DFT results

When MgAl2SnO6 (P-3m1, No. 164) is calculated with MACE-MPA-0+D3(BJ) (machine-learned potential), the cell volume (Z = 1) is 111.5 Å³.
When Al3InN4 (Pm-3m) is calculated with PET-MAD-S 1.6 (machine-learned potential), the unit-cell volume (8 atoms) is 76.12 Å³ and the volume per atom is 9.515 Å³.
When Cs2SiF6 (Fm-3m) is calculated with DFT (PBEsol), the unit cell volume is 690.7 Å³ and the number of formula units Z is 4.
When Fe3CrO6 (Cm, No. 8) is calculated with HSE06 hybrid DFT, the cell volume V is 218.2 Å³ and the number of atoms in the cell is 20.
When HfTiZr2O8 (P-42m) is calculated with optB88-vdW, the volume of the unit cell is 131.6 Å³, the number of atoms in the cell is 12 and the volume per atom is 10.97 Å³.
When RuAuF6 (R-3) is calculated with DFT-LDA, the conventional cell volume (hexagonal axes, Z = 3) is 295.3 Å³.
When ZnBeWMoN4 (Pm, No. 6) is calculated with r2SCAN meta-GGA, the volume of the conventional unit cell is 154.4 Å³ and the number of atoms in the cell is 16.
When alpha-cesium lead tribromide is calculated with DFT (PBE), the conventional cell volume is 218.2 Å³ and the number of atoms in the cell is 5.